Calculated properties

[r²SCAN+rVV10] PbAm3I8 [P3m1]: electrons per atom (filled shells, Pb 6s) = 2.0, band centre from the valence band top (filled shells, Pb 6s) = -9.06 eV, electrons per atom (filled shells, Pb 6p) = 1.6, electrons per atom (filled shells, Am 6d) = 1.5, electrons per atom (filled shells, Am 5f) = 7.0, band centre from the valence band top (filled shells, Am 5f) = -0.35 eV
[r2SCAN] Gd4NS3Cl3 [P63mc]: electrons per atom (filled shells, Gd 5d) = 1.6, band centre from the valence band top (filled shells, Gd 5d) = -2.97 eV, electrons per atom (filled shells, Gd 4f) = 7.1, band centre from the valence band top (filled shells, Gd 4f) = -3.85 eV, electrons per atom (filled shells, N 2p) = 4.0, band centre from the valence band top (filled shells, N 2p) = -1.21 eV
[r2SCAN] Mg2IrAg [Fm-3m]: electrons per atom (filled shells, Ir 5d) = 8.8, band centre from the Fermi level (filled shells, Ir 5d) = -2.00 eV, electrons per atom (filled shells, Ag 4d) = 9.9, band centre from the Fermi level (filled shells, Ag 4d) = -5.44 eV
[r2SCAN] Zr3VZn8 [R3m]: electrons per atom (filled shells, Zr 4d) = 3.6, band centre from the Fermi level (filled shells, Zr 4d) = -1.76 eV, electrons per atom (filled shells, V 3d) = 4.0, band centre from the Fermi level (filled shells, V 3d) = -1.54 eV, electrons per atom (filled shells, Zn 3d) = 9.9, band centre from the Fermi level (filled shells, Zn 3d) = -7.52 eV
[r2SCAN] Na2Pt3O8 [C2/m]: electrons per atom (filled shells, Pt 5d) = 7.4, band centre from the valence band top (filled shells, Pt 5d) = -4.39 eV, electrons per atom (filled shells, O 2p) = 4.8, band centre from the valence band top (filled shells, O 2p) = -3.68 eV
[r2SCAN] Ca2Zn3Ga4Al [P-4m2]: electrons per atom (filled shells, Zn 3d) = 9.9, band centre from the Fermi level (filled shells, Zn 3d) = -7.60 eV, electrons per atom (filled shells, Ga 4s) = 1.3, band centre from the Fermi level (filled shells, Ga 4s) = -6.43 eV, electrons per atom (filled shells, Ga 4p) = 3.0, band centre from the Fermi level (filled shells, Ga 4p) = -2.78 eV
[r²SCAN+U] KFe(HPO3)2 [P63mc]: electrons per atom (filled shells, P 3p) = 1.5, band centre from the valence band top (filled shells, P 3p) = -5.35 eV, electrons per atom (filled shells, O 2p) = 5.1, band centre from the valence band top (filled shells, O 2p) = -2.79 eV
[r2SCAN] NaNiIO6 [P312]: electrons per atom (filled shells, Ni 3d) = 7.9, band centre from the valence band top (filled shells, Ni 3d) = -2.69 eV, electrons per atom (filled shells, I 5p) = 1.4, band centre from the valence band top (filled shells, I 5p) = -6.12 eV, electrons per atom (filled shells, O 2p) = 4.9, band centre from the valence band top (filled shells, O 2p) = -2.56 eV
[r²SCAN+U] K2WCl2F4 [C2/m]: electrons per atom (filled shells, K 3p) = 6.0, band centre from the valence band top (filled shells, K 3p) = -12.49 eV, electrons per atom (filled shells, W 5d) = 3.4, band centre from the valence band top (filled shells, W 5d) = -3.72 eV, electrons per atom (filled shells, Cl 3p) = 5.6, band centre from the valence band top (filled shells, Cl 3p) = -2.67 eV
[r2SCAN] Ca2LaCu4Ga2 [C2/m]: electrons per atom (filled shells, Ga 4s) = 1.4, band centre from the Fermi level (filled shells, Ga 4s) = -6.49 eV, electrons per atom (filled shells, Ga 4p) = 3.1, band centre from the Fermi level (filled shells, Ga 4p) = -2.28 eV
[r2SCAN] La2AgGa2 [C2/m]: electrons per atom (filled shells, La 5d) = 2.1, band centre from the Fermi level (filled shells, La 5d) = -1.78 eV, electrons per atom (filled shells, La 4f) = 0.1, band centre from the Fermi level (filled shells, La 4f) = -1.19 eV, electrons per atom (filled shells, Ag 4d) = 9.7, band centre from the Fermi level (filled shells, Ag 4d) = -5.10 eV
[r2SCAN] LaMgPd4Sn2 [R-3m]: electrons per atom (filled shells, Sn 5s) = 1.4, band centre from the Fermi level (filled shells, Sn 5s) = -7.97 eV, electrons per atom (filled shells, Sn 5p) = 2.9, band centre from the Fermi level (filled shells, Sn 5p) = -3.21 eV
[r2SCAN] La5Cu5O13 [P4/m]: electrons per atom (filled shells, La 5d) = 1.2, band centre from the Fermi level (filled shells, La 5d) = -3.95 eV, electrons per atom (filled shells, La 4f) = 0.2, band centre from the Fermi level (filled shells, La 4f) = -2.88 eV, electrons per atom (filled shells, Cu 3d) = 9.2, band centre from the Fermi level (filled shells, Cu 3d) = -3.10 eV
[r2SCAN] Ti4Mn3Cu [Pmmm]: electrons per atom (filled shells, Ti 3d) = 3.0, band centre from the Fermi level (filled shells, Ti 3d) = -1.68 eV, electrons per atom (filled shells, Mn 3d) = 5.8, band centre from the Fermi level (filled shells, Mn 3d) = -2.17 eV, electrons per atom (filled shells, Cu 3d) = 9.6, band centre from the Fermi level (filled shells, Cu 3d) = -3.57 eV
[r²SCAN+rVV10] K2AgSb [Cmcm]: electrons per atom (filled shells, K 3p) = 6.0, band centre from the valence band top (filled shells, K 3p) = -14.55 eV, electrons per atom (filled shells, Ag 4d) = 9.9, band centre from the valence band top (filled shells, Ag 4d) = -3.93 eV, electrons per atom (filled shells, Sb 5s) = 1.7, band centre from the valence band top (filled shells, Sb 5s) = -8.19 eV
[r2SCAN] La2CoGa4Sn2 [I4/mmm]: electrons per atom (filled shells, Ga 4s) = 1.2, band centre from the Fermi level (filled shells, Ga 4s) = -6.05 eV, electrons per atom (filled shells, Ga 4p) = 1.9, band centre from the Fermi level (filled shells, Ga 4p) = -3.02 eV, electrons per atom (filled shells, Sn 5s) = 1.3, band centre from the Fermi level (filled shells, Sn 5s) = -7.60 eV
[r2SCAN] Y5Ni6In11 [Cmmm]: electrons per atom (filled shells, In 5p) = 2.3, band centre from the Fermi level (filled shells, In 5p) = -3.19 eV
[r²SCAN+rVV10] Cs3Ga2S4 [C2/c]: electrons per atom (filled shells, Cs 5p) = 5.9, band centre from the Fermi level (filled shells, Cs 5p) = -10.15 eV, electrons per atom (filled shells, Ga 4s) = 1.2, band centre from the Fermi level (filled shells, Ga 4s) = -7.60 eV, electrons per atom (filled shells, Ga 4p) = 1.7, electrons per atom (filled shells, S 3p) = 4.9
[r2SCAN] RhPdZnAl [P4mm]: electrons per atom (filled shells, Al 3p) = 2.2, band centre from the Fermi level (filled shells, Al 3p) = -4.51 eV
[r²SCAN+rVV10] Ta2PtSe7 [C2/m]: electrons per atom (filled shells, Pt 5d) = 8.5, band centre from the Fermi level (filled shells, Pt 5d) = -4.34 eV, electrons per atom (filled shells, Ta 5d) = 3.8, electrons per atom (filled shells, Se 4p) = 4.3, band centre from the Fermi level (filled shells, Se 4p) = -3.47 eV
[r²SCAN+U] InV2O6 [P-1]: electrons per atom (filled shells, In 5s) = 0.5, band centre from the valence band top (filled shells, In 5s) = -6.55 eV, electrons per atom (filled shells, In 5p) = 0.6, band centre from the valence band top (filled shells, In 5p) = -5.12 eV, electrons per atom (filled shells, V 3d) = 2.9, band centre from the valence band top (filled shells, V 3d) = -4.57 eV
[r2SCAN] Ca2CeHfAs4 [P2/m]: electrons per atom (filled shells, As 4p) = 4.2, band centre from the valence band top (filled shells, As 4p) = -1.91 eV
[r2SCAN] Ti4CuGa3 [P4/mmm]: electrons per atom (filled shells, Ti 3d) = 3.0, band centre from the Fermi level (filled shells, Ti 3d) = -1.58 eV, electrons per atom (filled shells, Cu 3d) = 9.6, band centre from the Fermi level (filled shells, Cu 3d) = -3.40 eV, electrons per atom (filled shells, Ga 4s) = 1.1, band centre from the Fermi level (filled shells, Ga 4s) = -7.01 eV
[r²SCAN+rVV10] La2YSnN [P4/mmm]: electrons per atom (filled shells, La 5d) = 2.0, band centre from the Fermi level (filled shells, La 5d) = -2.23 eV, electrons per atom (filled shells, La 4f) = 0.2, band centre from the Fermi level (filled shells, La 4f) = -2.12 eV, electrons per atom (filled shells, Y 4d) = 1.7, band centre from the Fermi level (filled shells, Y 4d) = -2.10 eV